With r2SCAN+rVV10, we obtain for RbTlAu2Br6 (space group P2_1/m) a magnetic moment per formula unit of 0.00 μB. Calculations on MnPtAl (space group P6_3/mmc) with HSE06 hybrid DFT yield a magnetic moment per formula unit of 4.09 μB. With r2SCAN meta-GGA, we obtain for Y5Ge2Sb (space group I4/mcm) a magnetic moment per formula unit of 1.91 μB. With vdW-DF3-opt2, we obtain for calcite-type iron borate (remark: in its own antiferromagnetic order) a magnetic moment per formula unit of 0.00 μB. With r2SCAN meta-GGA, we obtain for iron mononitride (FeN) (space group F-43m) a magnetic moment per formula unit of 0.00 μB. Calculations on Zr3Al2SiC5 (space group P6_3mc) with r2SCAN+rVV10 yield a magnetic moment per formula unit of 0.00 μB. Calculations on TaW2Mo (space group Pmma) with r2SCAN meta-GGA yield a magnetic moment per formula unit of 0.00 μB. With r2SCAN+rVV10, we obtain for InWO3F3 (space group R3) a magnetic moment per formula unit of 0.00 μB.